Calculated properties

r2SCAN run on Ca2Zn3InGa4 [P-4m2] finished: volume of the unit cell = 197.5 Å³, number of atoms in the cell = 10
PET-OMat-S (machine-learned potential) run on Mo₂Nb₃TaW₆ [Immm, #71] finished: volume of the unit cell = 400.8 Å³, number of formula units Z = 2
r2SCAN+D3(BJ) run on ordered AlSb₀.₅As₀.₅ [P4̄m2, #115] finished: volume of the unit cell (4 atoms) = 102.8 Å³
vdW-DF2 run on CaFeP₂Rh [I4̄m2, #119] (remark: doubtful: it relaxed to a cell whose proportions differ from the given one's by over 8%) finished: volume of the unit cell = 177.2 Å³, number of atoms in the cell = 10
PBEsol run on zinc-blende HgSe [F-43m] finished: volume of the unit cell (8 atoms) = 232.2 Å³
PBE+D3(BJ) run on CoVS2Se2 [P-6m2] finished: volume of the unit cell (Z = 1) = 104.0 Å³, volume per atom = 17.34 Å³
MS-PBEl run on LuCo [Cmcm] finished: volume of the unit cell = 145.8 Å³, number of formula units Z = 4
PBEsol run on NY₂ [I4₁/amd, #141] finished: volume of the unit cell = 240.4 Å³, number of formula units Z = 4, volume per atom = 20.03 Å³
HSE06 run on AlTeI [Pnma] finished: volume of the unit cell = 477.1 Å³, number of formula units Z = 4
r2SCAN+rVV10 run on GaNaTe₂ [I4/mcm, #140] finished: volume of the unit cell (16 atoms) = 453.1 Å³, volume per atom = 28.32 Å³
PBEsol run on Cu₄Ni₇PdSn₄ [Pmmm, #47] finished: volume of the unit cell = 210.1 Å³, number of atoms in the cell = 16
PBEsol run on Cu₃SSbTe₃ [Cm, #8] finished: volume of the unit cell (Z = 2) = 399.2 Å³
PET-OMat-S (machine-learned potential) run on BeMg₂S₂Te [Cmc2₁, #36] finished: volume of the unit cell (Z = 4) = 549.8 Å³
PBEsol run on C₄Nb₃Ta₂ [C2/m, #12] finished: volume of the unit cell (Z = 2) = 216.2 Å³
r2SCAN run on CNTi₂ [Cmc2₁, #36] finished: volume of the unit cell (Z = 4) = 163.3 Å³, volume per atom = 10.21 Å³
PET-OMAD-S (machine-learned potential) run on YK2BiSeS3 [Pm] finished: volume of the unit cell (8 atoms) = 212.5 Å³, volume per atom = 26.56 Å³
PBE+D3(BJ) run on W3VS8 [Pmm2] finished: volume of the unit cell (Z = 1) = 205.2 Å³
r2SCAN+rVV10 run on CLa₂Pb₂Th₄ [I4/mmm, #139] finished: volume of the unit cell = 513.2 Å³, number of formula units Z = 2
PET-MAD-S 1.6 (machine-learned potential) run on ordered Sn₀.₅Ge₁.₅C₃ [Imm2, #44] finished: volume of the unit cell = 228.4 Å³, number of atoms in the cell = 20
PBE+D3 run on Mg3ZnS4 [Pm-3m] finished: volume of the unit cell (8 atoms) = 140.6 Å³
r2SCAN run on CsRbCdPb [P21/m] finished: volume of the unit cell (8 atoms) = 363.6 Å³
r2SCAN+rVV10 run on GaLaSn [Cmcm, #63] finished: volume of the unit cell = 337.3 Å³, number of atoms in the cell = 12
HSE06 run on Al₃As₃BSb [P3m1, #156] finished: volume of the unit cell (8 atoms) = 176.6 Å³, volume per atom = 22.07 Å³
r2SCAN+SOC run on CaAgGa3 [I-4m2] finished: volume of the unit cell = 198.5 Å³, number of formula units Z = 2